Simulation summary

compound & symmetry & theory & remark & result \\
\hline
tetragonal ZnZr$_{3}$ & P4/mmm, no. 123 & DFT (r2SCAN) & - & net magnetic moment 0.00 μB/formula unit \\
AlLiO$_{6}$Se$_{2}$ & P3 & DFT (r2SCAN) & - & total spin moment 0.00 μB/formula unit \\
tetragonal HfSc$_{2}$N$_{3}$ & I4/mmm, no. 139 & DFT (r2SCAN) & - & total magnetic moment 0.00 μB/formula unit \\
monoclinic Ni$_{3}$Pt$_{5}$CoFe & Cm, no. 8 & OFR2 & another spin order may be lower & net moment per formula unit 9.07 μB \\
Cs$_{2}$K$_{2}$O$_{4}$Ti & I$\bar{4}$2m & r2SCAN+rVV10 & - & magnetic moment per formula unit 0.00 μB \\
trigonal Th$_{2}$CsTeSe$_{2}$ & P$\bar{3}$m1, no. 164 & DFT (r2SCAN) & - & net magnetic moment 0.00 μB per formula unit \\
monoclinic VTi$_{2}$O$_{5}$ & Cc, no. 9 & r2SCANh & - & total magnetic moment per formula unit 0.00 μ_B \\
trigonal GaInNiS$_{4}$ & P3m1, no. 156 & DFT (r2SCAN) & the magnetic order is undecided & magnetic moment 0.00 μB/formula unit \\
trigonal NbSnCoO$_{6}$ & P321, no. 150 & r2SCAN+U+rVV10 & - & total spin moment 0.00 μB/formula unit \\
orthorhombic VTaB$_{4}$ & Immm, no. 71 & DFT-PBE & - & net magnetisation 0.00 μB per formula unit \\
EuRhP & P213 & PBE+U & another spin order may be lower & magnetic moment per formula unit 7.00 μB \\
hexagonal ScBa$_{3}$Te$_{2}$S$_{3}$ & P6$_{3}$/mcm, no. 193 & r2SCAN+rVV10 & - & magnetic moment 0.00 μB/formula unit \\
Co3Ni5 & I-4m2 & DFT-PBEsol & another spin order may be lower & net magnetic moment 8.28 μB per formula unit \\
monoclinic YLaTlRbSe$_{4}$ & P2/m, no. 10 & r2SCAN+rVV10 & - & magnetic moment 0.00 μB per formula unit \\
MgNi3S4 & R-3m & DFT (r2SCAN) & - & net magnetisation 0.00 μB per formula unit \\
hexagonal Al$_{3}$PtNi$_{2}$Zr$_{3}$ & P$\bar{6}$2m, no. 189 & DFT (r2SCAN) & - & total spin moment per formula unit 0.00 μB \\